MgZn3Zr4Bi4 (I4mm) was studied in r²SCAN, where its conventional cell volume (24 atoms) equals 557.6 Å³ and its volume per atom equals 23.23 Å³.
Hf3Ga5 (Cmcm) was studied in r²SCAN, where its unit cell volume equals 550.7 Å³, its number of atoms in the cell equals 32 and its volume per atom equals 17.21 Å³.